Simulation summary

HSE06 fit to orders predicts that Ag3Fe3Al2O3F12 (space group R32) (transition: Néel) has a θCW (HSE06, fit to magnetic configurations) of -1170 K.